{"compound": "orthorhombic HgRbCsGeSe4", "space_group": "I222", "method": "r2SCAN+D3(BJ)-ATM", "mean atomic volume [A^3/atom]": 31.0}
{"compound": "S", "space_group": "R-3", "system": "at 1.5 GPa", "method": "rev-vdW-DF2", "reciprocal of the direction-averaged inverse hole effective mass [m0]": 1.857}